First-principles data

Hf₂AlSi₂ (hafnium aluminum silicide) [P4/mbm, #127] by DFT-r2SCAN → unit cell volume 166.1 Å³, number of atoms in the cell 10, volume per atom 16.61 Å³
HgZn5S3Se3 [P3m1] by MACE-MPA-0 (machine-learned potential) → unit cell volume 276.9 Å³, number of atoms in the cell 12, volume per atom 23.07 Å³
Ru-In compound RuIn₃ [P4₂/mnm, #136] by DFT-r2SCAN → unit cell volume (16 atoms) 359.9 Å³, volume per atom 22.49 Å³
TaNbN2 [P-6m2] by DFT-PBE → unit cell volume (4 atoms) 43.71 Å³
Sr-In-Sn compound SrInSn [P6₃mc, #186] by DFT-r2SCAN → unit cell volume 182.9 Å³, number of atoms in the cell 6
DyPd2Pb [Fm-3m] by MACE-MPA-0 (machine-learned potential) → unit cell volume (Z = 4) 329.6 Å³
Cd8Te6SeS [F-43m] by PET-OMAD-S (machine-learned potential) → unit cell volume 2059 Å³, number of formula units Z 4
C₄GeSi₃Sn₂ [R3m, #160] by optB88-vdW → unit cell volume (hexagonal axes) 447.9 Å³, number of formula units Z 3
AsIn₂N [P3m1, #156] by DFT (LDA) → unit cell volume 82.75 Å³, number of formula units Z 1
BaSrMgGa2Sb4 [Cm] by DFT-r2SCAN → unit cell volume 527.0 Å³, number of formula units Z 2
La₂HfPt₄Si₃ (lanthanum hafnium platinum silicide) [P4̄m2, #115] by DFT-r2SCAN → unit cell volume 193.0 Å³, number of formula units Z 1, volume per atom 19.30 Å³
BaSr₂Te₃ (barium strontium telluride) [P3̄m1, #164] by DFT-PBEsol → unit cell volume 228.1 Å³, number of atoms in the cell 6, volume per atom 38.01 Å³
I₂Se₂TiV [Imm2, #44] by r²SCAN+rVV10 → unit cell volume 633.6 Å³, number of atoms in the cell 24
hafnium oxide (HfO₂) [Pca2₁, #29] by PET-OMAD-S (machine-learned potential) → unit cell volume (12 atoms) 131.1 Å³
MnNi₂Sn₃O₉ (manganese nickel tin oxide) [C2/c, #15] by PBE+U → unit cell volume (60 atoms) 713.4 Å³, volume per atom 11.89 Å³
aluminum nitride (AlN) [P6₃/mmc, #194] by r²SCAN+rVV10 → unit cell volume (4 atoms) 61.24 Å³
Ta-V-Mo compound TaV₂Mo₅ [I4/mmm, #139] by rMS-RPBEl → unit cell volume 244.0 Å³, number of formula units Z 2, volume per atom 15.25 Å³
Ti-Nb compound Ti₅Nb [Amm2, #38] by DFT-PBEsol → unit cell volume 201.6 Å³, number of atoms in the cell 12
CdS₂Se₂Zn₃ [Cmm2, #35] by PET-OMat-S+D3(BJ) (machine-learned potential) → unit cell volume 358.4 Å³, number of formula units Z 2
Fe-Co-Al compound FeCo₄Al [P3m1, #156] by r²SCAN+rVV10 → unit cell volume 67.38 Å³, number of atoms in the cell 6
Mg₆NSi₂ [Fm3̄m, #225] by PET-OMat-S (machine-learned potential) → unit cell volume 614.1 Å³, number of atoms in the cell 36
LiMgNaSe₄Zr [P2/m, #10] by DFT-PBEsol → unit cell volume (Z = 1) 171.2 Å³
In-La-Au-Zn compound InLaAu₂Zn₂ [C2/m, #12] by DFT-HSE06 → unit cell volume 254.2 Å³, number of atoms in the cell 12
YCu₂Ge₂ (yttrium copper germanide) [I4/mmm, #139] by PET-OMat-S (machine-learned potential) → unit cell volume (Z = 2) 169.8 Å³